monoclinic KHI2 (C2/c) / HSE06+BSE / exciton binding energy (lowest direct state): 1.267 eV / lowest optically allowed excitonic transition energy: 3.829 eV / 589 nm refractive index with excitonic contributions included: 2.136
tetragonal HfZr2TiO8 (P-42m) / G0W0+BSE / exciton binding energy (lowest direct state): 0.617 eV / lowest optically allowed excitonic transition energy: 4.808 eV / 589 nm refractive index with excitonic contributions included: 2.312
TeCl3 (Cm), at 6 GPa / HSE06+BSE / exciton binding energy (lowest direct state): 0.661 eV / lowest optically allowed excitonic transition energy: 3.054 eV / 589 nm refractive index with excitonic contributions included: 2.561
tetragonal Sr2YTaO6 (I4/m) / HSE06+BSE / exciton binding energy (lowest direct state): 0.757 eV / lowest optically allowed excitonic transition energy: 4.929 eV / 589 nm refractive index with excitonic contributions included: 2.147